Simulation summary

KSe (potassium selenide) in Immm / DFT-HSE06 / unit cell volume 302.1 Å³ / number of atoms in the cell 8 / volume per atom 37.77 Å³
ZrTiS4 (zirconium titanium sulfide) in P21/m / PET-OMAD-S+D3(BJ) (machine-learned potential) / unit cell volume 208.4 Å³ / number of formula units Z 2 / volume per atom 17.37 Å³
Co-Au-In-Al compound CoAuIn2Al2 in R-3m / MACE-MPA-0 (machine-learned potential) / unit cell volume (hexagonal axes) 356.3 Å³ / number of atoms in the cell 18
Ba-Ca-Bi compound BaCa2Bi2 in P-3m1 / PET-OMAD-S (machine-learned potential) / unit cell volume (5 atoms) 196.6 Å³
TiV3O6 in R3 / DFT-PBEsol (remark: doubtful) / unit cell volume (hexagonal axes) 287.9 Å³ / number of formula units Z 3
Sm2Co3Ge in P63/mmc / DFT-PBE / unit cell volume (12 atoms) 196.0 Å³
Rb4Cu3Br10 in I4/mmm / r2SCAN+rVV10 / unit cell volume (34 atoms) 963.2 Å³
LaGd2SnO (lanthanum gadolinium tin oxide) in P4/mmm / PBEsol+U (remark: not the ground state) / unit cell volume 115.2 Å³ / number of atoms in the cell 5
Ti-Mo-Re compound TiMoRe in P-3m1 / DFT-PBEsol / unit cell volume (6 atoms) 89.34 Å³
YCrS3 (yttrium chromium sulfide) in Pnma / DFT-r2SCAN / unit cell volume 363.8 Å³ / number of formula units Z 4
C9H7NOS2 in P21/c / r2SCAN+rVV10 / unit cell volume (Z = 4) 871.2 Å³
Hf-In compound Hf3In in Pm-3n / DFT (LDA) / unit cell volume 162.6 Å³ / number of atoms in the cell 8
KRb3AuICl2 in Pm / DFT-r2SCAN / unit cell volume 317.7 Å³ / number of atoms in the cell 8
LaVGe3 (lanthanum vanadium germanide) in P63/mmc / DFT-r2SCAN / unit cell volume (10 atoms) 197.3 Å³
Nb2Ge in Pnma / DFT-PBEsol / unit cell volume 201.0 Å³ / number of formula units Z 4
CdZnS2 in P3m1 / DFT-PBEsol / unit cell volume (4 atoms) 87.86 Å³
RbBi2O2F3 in Cmcm / DFT-r2SCAN / unit cell volume 542.4 Å³ / number of formula units Z 4
Fe2P-type Pt2Ge / DFT (LDA) / unit cell volume 134.3 Å³ / number of atoms in the cell 9
Ba-Sr-Pt compound BaSr3Pt2 in P-4m2 / r2SCAN+rVV10 / unit cell volume 202.0 Å³ / number of formula units Z 1
HfZrSiGe in Pm / DFT-PBEsol / unit cell volume 139.7 Å³ / number of formula units Z 2 / volume per atom 17.46 Å³
C31H16BF13N2 in P1 / r2SCAN+rVV10 / unit cell volume (63 atoms) 647.6 Å³
BaYB2O6 in R-3 / DFT-r2SCAN / unit cell volume (hexagonal axes, 30 atoms) 430.4 Å³
Li3Ni7Zn2B6 (lithium nickel zinc boride) in C222 / DFT-r2SCAN / unit cell volume 353.9 Å³ / number of atoms in the cell 36
K3Zn2GeAs3 in P3m1 / DFT-r2SCAN / unit cell volume 241.3 Å³ / number of atoms in the cell 9